Calculated properties

Ge3SSeTe4 in P3m1, #156, at the lattice parameters of Hf3SSeTe4
functional: r2SCAN+rVV10
remark: doubtful: this method may have relaxed the cell to another structure than the given one
lowest optical phonon frequency at Γ (imaginary shown as negative): -51.52 cm-1